First-principles data

When GdCu3S3 in R-3 is calculated with PBE, the cell volume (hexagonal axes, Z = 6) is 756.0 Å³.

We ran r2SCAN+U on spinel cadmium chromite in Fd3̄m and found that its volume of the conventional unit cell is 641.8 Å³ and its number of atoms in the cell is 56.

We ran PET-OMAD-S (machine-learned potential) on SnTe₃ in P4/mmm and found that its conventional cell volume is 124.2 Å³ and its number of atoms in the cell is 4.

When diamond-cubic Ge in Fd-3m is calculated with LDA, the cell volume V (8 atoms) is 174.8 Å³.

When LaZnAl in Pnma is calculated with SevenNet-l3i5 (machine-learned potential), the volume of the unit cell is 281.0 Å³ and the number of formula units Z is 4.

We ran PBEsol on SnO₂ (tin dioxide) in I4̄2d and found that its volume of the unit cell is 263.7 Å³ and its number of formula units Z is 4.

When SnZn₃O₄ in Cm is calculated with PBE, the volume of the conventional unit cell is 221.8 Å³ and the number of atoms in the cell is 16.

When YRhCd₄ in F4̄3m is calculated with r2SCAN, the unit cell volume (Z = 4) is 485.0 Å³.

We ran CHGNet 0.3.0 (machine-learned potential) on Sr₂MgWO₆ (strontium magnesium tungstate) in I4/m and found that its conventional cell volume is 258.2 Å³ and its number of formula units Z is 2.

When ordered Mg₀.₅Zn₀.₅O in Pmc2₁ is calculated with PBEsol, the volume of the unit cell (8 atoms) is 94.85 Å³.

We ran r2SCAN+U on MnAlTi5TaO16 in Cmm2 and found that its conventional cell volume (Z = 2) is 493.4 Å³.

We ran r2SCAN on Cr₃W₃B₈ in P1̄ (remark: doubtful) and found that its unit-cell volume is 127.5 Å³ and its number of formula units Z is 1.